Calculated properties

crystal	symmetry	method	remark	result
Mn₂PtO₆	Pnnm	r2SCAN+U	-	unit-cell volume 175.7 Å³; number of formula units Z 2
YNi₂Al	Pmmn	DFT-r2SCAN	-	unit cell volume 133.5 Å³; number of atoms in the cell 8
Hf₂ZrWC₄	C2/m	DFT-PBEsol	-	unit-cell volume 187.7 Å³; number of formula units Z 2
NaLaTi₂O₆	I-42m	DFT-PBE	-	conventional cell volume (20 atoms) 235.6 Å³
NiAgSn₂	P2₁/m	PET-OMat-S (machine-learned potential)	doubtful: it relaxed to a cell whose proportions differ from the given one's by over 8%	cell volume V (8 atoms) 157.2 Å³; volume per atom 19.65 Å³
Cu₅Pt₃	P-6m2	DFT-PBEsol	-	unit-cell volume 108.5 Å³; number of formula units Z 1
V₂Al₃	Cmcm	DFT-r2SCAN	-	volume of the conventional unit cell 287.2 Å³; number of atoms in the cell 20
VPt₂Pd₆	Fmmm	PET-OMat-S (machine-learned potential)	-	unit cell volume (Z = 4) 540.8 Å³; volume per atom 15.02 Å³